According to r²SCAN+rVV10, RbMgScTe3 [P2_1/m] has a B/G of 1.43, a longitudinal elastic wave velocity (vl) of 3.07 km s⁻¹, a shear-wave speed cs of 1.85 km s⁻¹, an average speed of sound of 2.04 km s⁻¹, a Debye temperature θD of 187 K and an amorphous limit of the lattice thermal conductivity of 0.36 W m⁻¹ K⁻¹.
At the r²SCAN level, Ta2MnFeIr2Zn2 [P-4m2] (remark: metallic, and in good metals electrons carry most of the heat) shows a B/G of 3.04, a longitudinal elastic wave velocity (vl) of 4.49 km s⁻¹, a shear-wave speed cs of 2.15 km s⁻¹, an average speed of sound of 2.42 km s⁻¹, a Debye temperature θD of 295 K and an amorphous limit of the lattice thermal conductivity of 0.82 W m⁻¹ K⁻¹.